Computed values

DFT-HSE06 run on Ca2GeTe3 [Immm] finished: high-frequency dielectric constant = 10.9, n = 3.30, optical birefringence = 0.865, R (below Eg) = 0.286, clamped-ion polarisability = 33.3 Å³ per formula unit
DFT-HSE06 run on PrSF [No. 129] finished: high-frequency dielectric constant = 5.08, n = 2.25, optical birefringence = 0.254, R (below Eg) = 0.148, clamped-ion polarisability = 7.62 Å³ per formula unit; vs observed: refractive index = 2.1 (at 589 nm, middle principal value)
DFT-HSE06 run on Zn4B6O13 [No. 217] finished: high-frequency dielectric constant = 2.99, n = 1.73, optical birefringence = 0.000, R (below Eg) = 0.071, clamped-ion polarisability = 19.8 Å³ per formula unit; vs observed: refractive index = 1.7464 (at 589 nm)
r2SCAN and HSE06 run on NaCuZr2F11 [No. 2] finished: high-frequency dielectric constant = 2.17, lattice contribution to the static dielectric constant = 5.68, n = 1.47, optical birefringence = 0.018, R (below Eg) = 0.037, clamped-ion polarisability = 14.1 Å³ per formula unit
r2SCAN and r2SCAN+rVV10 run on InSnAsSe [No. 156] finished: high-frequency dielectric constant = 11.1, lattice contribution to the static dielectric constant = 2.08, n = 3.33, optical birefringence = 0.125, R (below Eg) = 0.290, clamped-ion polarisability = 21.4 Å³ per formula unit
DFT-HSE06 run on KLaS2 (potassium lanthanum sulfide) [No. 166] finished: high-frequency dielectric constant = 4.26, n = 2.06, optical birefringence = 0.241, R (below Eg) = 0.121, clamped-ion polarisability = 14.3 Å³ per formula unit
DFT-HSE06 run on Li4WO5 [No. 2] finished: high-frequency dielectric constant = 3.57, n = 1.89, optical birefringence = 0.087, R (below Eg) = 0.095, clamped-ion polarisability = 9.75 Å³ per formula unit
r2SCAN and HSE06 run on CrAsS [No. 198] finished: high-frequency dielectric constant = 12.2, lattice contribution to the static dielectric constant = 1.20, n = 3.50, optical birefringence = 0.000, R (below Eg) = 0.309, clamped-ion polarisability = 9.93 Å³ per formula unit